{"formula": "rhombohedral LuCrO3", "sg": "R-3c, No. 167", "xc": "HSE", "total magnetic moment per formula unit [μB]": 0.00}
{"formula": "cubic MgAg2Zn", "sg": "Fm-3m, No. 225", "xc": "GGA-PBE", "net magnetic moment per formula unit [μB]": 0.00}